DFT results

Calculations on Mg2MnCdSeTe3 in Pm with rSCAN (remark: not the ground state) yield a net moment per formula unit of 5.00 μB.

With r2SCAN+rVV10, we obtain for hexagonal Ni2Co3Th in P6/mmm a total spin moment of 0.00 μB/formula unit.

Calculations on tetragonal Rh2CoFe in I-4m2 with r²SCAN yield a magnetic moment of 6.83 μB/formula unit.

Calculations on V3Se4 in C2/m with r²SCAN (remark: other calculations of this phase find no net moment) yield a net magnetic moment of 2.03 μB per formula unit.

With r²SCAN, we obtain for trigonal Cd2LiCs3F9 in P-3m1 a total spin moment per formula unit of 1.00 μB.

With vdW-DF-cx, we obtain for cubic MoFe in Pm-3m (remark: another spin order may be lower) a total spin moment of 1.80 μB/formula unit.

Calculations on hexagonal LaK3Te2O9 in P63/mmc with r²SCAN yield a net magnetic moment of 0.00 μB/formula unit.

With r²SCAN, we obtain for monoclinic Re3MoO8 in P2 (remark: the magnetic order is undecided) a magnetic moment per formula unit of 0.52 μB.

With HSE, we obtain for orthorhombic AgLi2NaSe2 in Ibam a total magnetic moment of 0.00 μB per formula unit.

With LDA, we obtain for trigonal Re2Nb2S5Se3 in P3m1 a total spin moment of 0.00 μB/formula unit.

Calculations on monoclinic Ag3CsTe2 in C2/m with r2SCAN+rVV10 yield a magnetic moment of 0.00 μB per formula unit.

Calculations on D019 SnFe3 with LDA yield a magnetic moment per formula unit of 6.54 μB.

Calculations on hexagonal MnTcAs in P-62m with r²SCAN yield a total spin moment of 3.9 μB per formula unit.

With r2SCAN+rVV10, we obtain for monoclinic Y3Te2Se in C2/m a total spin moment per formula unit of 0.00 μB.

Calculations on orthorhombic Hg2CuTe2I in Cmc21 with r2SCAN+rVV10 yield a total moment μ_tot of 0.00 μB per formula unit.

Calculations on tetragonal Mg3CrO12S2 in I41/amd with r²SCAN yield a magnetic moment of 0.00 μB/formula unit.

Calculations on monoclinic Ga3Co6Fe in P21/m with vdW-DF-cx yield a net magnetic moment of 9.39 μB per formula unit.

Calculations on rock-salt GdN with PBEsol+U yield a total magnetic moment per formula unit of 7.00 μB.

With r²SCAN, we obtain for tetragonal Cu3Mn in I4/mmm a net magnetic moment of 0.00 μB per formula unit.

With r2SCAN+U, we obtain for layered MnLi2O3 in C2/m (remark: the magnetic order is undecided) a net moment of 0.00 μB/formula unit.

With optB86b-vdW, we obtain for tetragonal Os2BaP2 in I4/mmm a total magnetic moment of 0.00 μB/formula unit.

With r2SCAN+U, we obtain for tetragonal WHf7Cr8F48 in I4/mmm (remark: the magnetic order is undecided) a magnetic moment per formula unit of 14.00 μB.

Calculations on MoFe2Al in Fm-3m with GGA-PBEsol (remark: other calculations of this phase find no net moment) yield a magnetic moment per formula unit of 0.80 μB.

With HSE, we obtain for C15 Rh2La in Fd-3m a net magnetic moment of 0.00 μB/formula unit.

With r²SCAN, we obtain for tetragonal K2CdN12 in I-42m a net magnetic moment of 0.00 μB per formula unit.

With optB88-vdW, we obtain for MnNi5 in P-62m a total spin moment per formula unit of 6.09 μB.

Calculations on rhombohedral RuZn4O6 in R-3c with optB88-vdW (remark: another spin order may be lower) yield a total magnetization per formula unit of 1.99 Bohr magnetons.

Calculations on tetragonal SmB2C2 in P4/mbm with HSE (remark: other calculations of this phase find no net moment) yield a net moment of 5.59 μB/formula unit.

With r²SCAN, we obtain for orthorhombic AgTiO5As in Pna21 a net magnetic moment of 0.00 μB per formula unit.

Calculations on monoclinic Mg3SiS4I2 in C2 with r²SCAN yield a total moment μ_tot of 0.00 μB per formula unit.

With mBEEF, we obtain for tetragonal RuNiLaBaO6 in I-4 (remark: other calculations of this phase find no net moment) a total magnetic moment of 5.0 μB per formula unit.

Calculations on rhombohedral Mn2MgF6 in R-3 with HSE12 yield a magnetic moment of 10.00 μB per formula unit.